Calculated properties

[AMSET without the carriers' screening of phonons (r2SCAN's bands fitted to HSE06's, with spin-orbit coupling)] La4Bi2O9 (P1): n-type carrier mobility at 900 K computed with AMSET = 0.0 cm² V⁻¹ s⁻¹, AMSET-calculated power factor (PF) at 900 K, maximised over electron concentration = 0.7 μW/(cm K²), S (AMSET, n_e = 10¹⁹ cm⁻³, T = 900 K) = -478 μV/K, zT_max (n-type, 900 K, assumed κ_lat) = 0.06, AMSET electron mobility along the second-best axis at 900 K = 0.0 cm² V⁻¹ s⁻¹, 1/τ_POP (electrons, pure crystal, 900 K) = 1228.5 per ps